Ba2Cu3InGe4 in P-4m2; r2SCAN; V_zz(Ba) 4.44 ×10²¹ V/m²; EFG asymmetry parameter η at the Ba site 0.82; absolute value of the nuclear quadrupole coupling constant of barium 25.3 MHz; frequency of the uppermost Ba NQR line 14.0 MHz; V_zz(In) -4.98 ×10²¹ V/m²; EFG asymmetry parameter η at the In site 0.00
rhombohedral UO₂F₂ (uranyl fluoride) in #166; r²SCAN+rVV10; V_zz(F) -5.49 ×10²¹ V/m²; EFG asymmetry parameter η at the F site 0.00